Computed values

In4CdAs4Se in R3m, hole-type charge carriers
functional: HSE06 + spin-orbit coupling
highest power factor over relaxation time (with a coefficient of at least 100 microvolt per K, 300 K): 2.1 ×10¹⁰ W/(m K² s)
highest power factor over relaxation time (with a coefficient of at least 100 microvolt per K, 600 K): 8.9 ×10¹⁰ W/(m K² s)